formula  symmetry  functional  remark  result
Ir5Pt  P4/mmm  GGA-PBEsol  -  cell volume V 85.30 Å³; number of formula units Z 1
TlGa3AlP5  R3m  GGA-PBEsol  -  volume of the unit cell (hexagonal axes) 643.3 Å³; number of formula units Z 3
Au$_4$Ga$_4$S$_3$Se$_5$  #156  PBE+D3(BJ)  -  volume of the conventional unit cell (16 atoms) 392.8 Å³; volume per atom 24.55 Å³
Rh$_2$Si  #62  r²SCAN  -  unit cell volume 157.6 Å³; number of formula units Z 4
NbCu$_7$  #225  MACE-MPA-0 (machine-learned potential)  -  unit cell volume 419.0 Å³; number of atoms in the cell 32
Rb$_3$Zn$_4$As$_4$Br  #123  r²SCAN  -  volume of the conventional unit cell 310.9 Å³; number of atoms in the cell 12
Sc$_2$AuIn  #123  r²SCAN  -  unit-cell volume 83.64 Å³; number of atoms in the cell 4; volume per atom 20.91 Å³
Ca$_2$LaNiPt$_8$  #166  r²SCAN  -  unit cell volume (hexagonal axes, 36 atoms) 652.7 Å³; volume per atom 18.13 Å³
hcp titanium  -  r²SCAN  -  cell volume 34.64 Å³; number of atoms in the cell 2; volume per atom 17.32 Å³
Pt2AuTe6  #162  PET-OMat-S (machine-learned potential)  -  cell volume V 234.7 Å³; number of formula units Z 1
B7NP6  R3  GGA-PBEsol  -  conventional cell volume (hexagonal axes, Z = 3) 445.6 Å³; volume per atom 10.61 Å³
K$_4$AuCuP$_2$  #12  AM05+U  -  conventional cell volume (16 atoms) 428.7 Å³
PdCu$_4$  #84  r²SCAN  -  cell volume (20 atoms) 244.4 Å³
KRb2Ag3O6  P2/m  MACE-MPA-0 (machine-learned potential)  -  unit cell volume 215.6 Å³; number of atoms in the cell 12; volume per atom 17.97 Å³
Pb3HgSe2Te2  P3m1  r²SCAN  -  conventional cell volume 320.7 Å³; number of atoms in the cell 8; volume per atom 40.09 Å³
GaAlSeS  #156  PET-OMat-S+D3(BJ) (machine-learned potential)  -  unit-cell volume 91.03 Å³; number of formula units Z 1
Nb5P3  Pnma  r²SCAN  -  conventional cell volume (Z = 8) 1009 Å³
Au$_3$Ag$_4$Zn$_2$In$_3$  #156  HSE  -  volume of the unit cell 227.6 Å³; number of formula units Z 1
Cs$_2$TlCl$_5$  #107  r²SCAN  -  volume of the unit cell 593.2 Å³; number of atoms in the cell 16; volume per atom 37.08 Å³
Cd$_4$Be$_3$SeTe$_6$  #160  PET-MAD-S 1.6 (machine-learned potential)  -  unit-cell volume (hexagonal axes, Z = 3) 1206 Å³
SrScNiAs$_2$  #119  SCAN+rVV10  -  unit cell volume 211.5 Å³; number of formula units Z 2; volume per atom 21.15 Å³
Ca$_3$BeN$_2$O  #123  r²SCAN  -  unit cell volume (Z = 1) 100.2 Å³; volume per atom 14.32 Å³
CdZnSeS  #29  r²SCAN  -  conventional cell volume 383.4 Å³; number of formula units Z 4
CaSn$_2$Te$_3$  #164  r²SCAN+rVV10  -  conventional cell volume 193.3 Å³; number of atoms in the cell 6
BaInO$_6$I  #149  B3LYP  -  cell volume V (9 atoms) 149.6 Å³
KGa$_3$  #119  r²SCAN  -  volume of the unit cell (24 atoms) 571.7 Å³
Nb$_6$MnIn  #200  rMS-RPBEl  -  cell volume V (Z = 1) 138.6 Å³
Sr$_2$NiRh  #160  r²SCAN+rVV10  -  unit cell volume (hexagonal axes) 361.2 Å³; number of atoms in the cell 12
In$_2$YAlN$_4$  #156  GGA-PBE  -  unit cell volume (Z = 1) 121.8 Å³
Al$_4$BAs$_5$  #160  optB88-vdW  -  unit cell volume (hexagonal axes) 650.0 Å³; number of formula units Z 3
ScH$_2$Cl  #191  GGA-PBE  -  conventional cell volume 54.56 Å³; number of atoms in the cell 4
ordered AlAs$_{0.75}$Sb$_{0.25}$  #25  GGA-PBEsol  doubtful  cell volume V (8 atoms) 195.3 Å³